DFT results

compound & symmetry & theory & result \\
\hline
Cu3Al3InSc2O12 & Cm & SevenNet-0 (machine-learned potential) & volume of the unit cell (Z = 2) 470.8 Å³ \\
Nb2V3Ni & R-3m & hybrid DFT (HSE06) & volume of the unit cell (hexagonal axes, Z = 3) 257.1 Å³ \\